Simulation summary

- tetragonal CaZn3Al (space group No. 107): r2SCAN resistivity times mean free path along worst axis 10.6 ×10⁻¹⁶ Ω m²
- monoclinic LiPSeS2 (space group No. 12): r2SCAN hole mass (at 5° from the normal to the ab plane) 0.70 m_e, hole mass (along b) 1.0 m_e, hole mass (at 5° from a) 2.4 m_e
- V3MnRu2 (space group P4/mmm): r2SCAN Curie Weiss temperature -2670 K, magnon bandwidth 783 meV
- orthorhombic AgCr3O9 (space group No. 20): r2SCAN+U volume 15.1 Å³/atom
- monoclinic Rb2Hg3Te2 (space group No. 12): HSE06 calculated band gap 0.65 eV
- orthorhombic Sr6Pd2In (space group No. 71): r2SCAN resistivity times mean free path along worst axis 49.6 ×10⁻¹⁶ Ω m², spin polarisation of current -3 %
- orthorhombic ZnSiAsP (space group No. 24): GW (G₀W₀@r2SCAN) calculated band gap 1.96 eV
- HfO2 (space group Pca21), La on Hf's site: HSE06 transition level above valence band (0/-1) 0.75 eV, transition level below conduction band (0/-1) 5.34 eV